DFT results

We ran r2SCAN+U on monoclinic MgCo4O8 (C2/m) and found that its formation energy is -1.31 eV atom⁻¹.
When P4mm BaTiO3(100) on P63/mmc MgMoN2(10-12) is calculated with r2SCAN+rVV10, the work of interfacial separation is 1.92 J/m² and the d_min (film–substrate) is 1.85 Å.